First-principles data

monoclinic CaCuGe2O6 (No. 15); HSE06; electronic permittivity 3.43; refractive index 1.85; birefringence 0.075; reflectance below the gap 0.089; electronic polarisability 12.8 Å³ per formula unit
tetragonal BrI2Na3 (No. 139); r²SCAN+rVV10; distance to the next valence band 0.00 eV
rhombohedral Cu3FS3Te (No. 160); r2SCAN; largest Pockels coefficient 5.04 pm/V; largest n3r 182 pm/V; largest n3r over the permittivity along the field 13.3 pm/V
tetragonal Rh5SrY4 (No. 123); r2SCAN; formation energy -0.7 eV/atom
tetragonal BaN2Zr (No. 129), start: r²SCAN, carriers: electrons; G0W0@r²SCAN (remark: or more); electron mass by G0W0, in the heaviest direction 50 mₑ
monoclinic ordered ZrSe0.5S1.5 (No. 12); r²SCAN with spin–orbit coupling (remark: The undoped crystal's own electrons and holes change the coefficient by 10 μV/K or more up to 10¹⁹ per cm³ at 900 K, and the second set's often at heavier doping and lower temperature too. Those values hang on the gap, and on giving electrons and holes the same relaxation time. r2SCAN usually makes a gap too narrow. HSE06 gives these bands a gap of 1.26 eV); undoped conductivity over relaxation time (best conducting, 600 K) 0.0024 ×10¹⁸ per Ω m s; undoped conductivity over relaxation time (best conducting, 900 K) 0.080 ×10¹⁸ per Ω m s; undoped conductivity over relaxation time (second, 600 K) 0.0023 ×10¹⁸ per Ω m s; undoped conductivity over relaxation time (second, 900 K) 0.071 ×10¹⁸ per Ω m s; undoped conductivity over relaxation time (third, 600 K) 0.0013 ×10¹⁸ per Ω m s; undoped conductivity over relaxation time (third, 900 K) 0.042 ×10¹⁸ per Ω m s
rhombohedral CdF6Ni (No. 148), uniaxially strained by +2% along [0001]; PBEsol; hole mass (harmonic mean over directions) 4.147 m_e; energy relative to the unstrained cell 0.699 meV/atom; uniaxial stress, positive in tension 0.980 GPa
tetragonal AgFSrTe (No. 129); r2SCAN; elastic constant (C11) 95.2 GPa; elastic constant (C12) 29.3 GPa; elastic constant (C13) 39.9 GPa; elastic constant (C33) 61.3 GPa; elastic constant (C44) 26.2 GPa; elastic constant (C66) 20.5 GPa
rhombohedral Cl6HgMnNa2 (No. 146); LDA; largest spin moment on one atom 4.183 μB; magnetocrystalline anisotropy (positive for an easy axis) -0.006 meV/atom; magnetocrystalline anisotropy per volume (positive for an easy axis) -0.046 MJ/m³; orbital moment of the most magnetic element 0.005 μB
Sr2Ni3PtSn4 (P-4m2); r2SCAN; states at Fermi level with spin-orbit coupling 0.52 per eV per atom
Sr2Ca2FePtO8 (Amm2); r2SCAN; volume 13 Å³/atom
orthorhombic FeLuO3 (No. 62); r²SCAN+U; electron effective mass 4.00 m_e
tetragonal Cd2HgS2Se (No. 119); r2SCAN; lattice constant a 4.239 Å; lattice constant c 17.90 Å
scotlandite (lead sulfite), mobile holes (h⁺); HSE06 with spin–orbit coupling; Seebeck coefficient at 300 K (doping 1e+18 per cm³) 586 μV/K; Seebeck coefficient at 300 K (doping 1e+19 per cm³) 388 μV/K; Seebeck coefficient at 300 K (doping 1e+20 per cm³) 197 μV/K; Seebeck coefficient at 300 K (doping 1e+21 per cm³) 54 μV/K
trigonal InLiP (No. 164); PBEsol; volume 21 Å³/atom
LaPdAl4 (Pmma); r2SCAN; electrons per atom (filled shells, La 5d) 2.5; band centre from the Fermi level (filled shells, La 5d) -2.40 eV; electrons per atom (filled shells, La 4f) 0.2; band centre from the Fermi level (filled shells, La 4f) -1.73 eV; electrons per atom (filled shells, Pd 4d) 9.3; band centre from the Fermi level (filled shells, Pd 4d) -4.92 eV
Ba2Zr2O5 (P4/mmm); r2SCAN; shear modulus 79.3 GPa; Young's modulus 194 GPa; Poisson ratio 0.22; density 6.07 g/cm³; hydrostatic bulk modulus 106 GPa; universal anisotropy index 0.61
olivine-type GeMg2S4, vacant sulfur site (Va_S), Wyckoff position 8d at (0.17, 0.52, 0.25); r²SCAN with HSE06 band edges (remark: further charges may be stable); transition level above valence band (+2/+1) 1.08 eV; transition level below conduction band (+2/+1) 2.42 eV; transition level above valence band (+1/0) 1.21 eV; transition level below conduction band (+1/0) 2.29 eV
monoclinic O4SeTe (No. 9); r2SCAN; shear modulus 22.4 GPa; Young's modulus 55.5 GPa; Poisson ratio 0.24; density 4.76 g/cm³; hydrostatic bulk modulus 29.2 GPa; universal anisotropy index 7.1 [experiment: density 4.927 g/cm³ (X-ray diffraction)]
monoclinic BaF4OTi (No. 9); r²SCANh; calculated band gap 5.7 eV
β-K2SO4-type barium orthosilicate, geometry optimized with r2SCAN; G0W0@r²SCAN; calculated band gap 7.5 eV
monoclinic C19Sc12V8 (No. 10); r2SCAN; magnetic moment 0.0 μB/atom
hexagonal GeNb3O6 (No. 193), neutral vacant niobium site (Va_Nb), 2a position, fractional coordinates 0, 0, 0.25, niobium-rich environment; r2SCAN (remark: Another defect let the crystal relax to a form that is 14 meV per atom lower, so the crystal is unstable at 0 K); unrelaxed formation energy 6.04 eV; change of net moment 0.0 μB
orthorhombic Ba7BiTe5 (No. 63); r²SCAN+rVV10; field gradient Vzz (Bi) -27.2 ×10²¹ V/m²; field gradient's asymmetry (Bi) 0.87; quadrupole coupling size (Bi) 277 MHz; highest NQR line (Bi) 43.3 MHz